DFT results

## Nb6CN2(10-10) surface (P-31m), 18.4 Å film
HSE06 results
remark: doubtful: it includes the strain energy of another functional's geometry
surface energy: 2.90 J/m2

## Mo3Ni(211) surface (Pm-3n), no spin
r²SCAN results
surface energy: 2.83 J/m2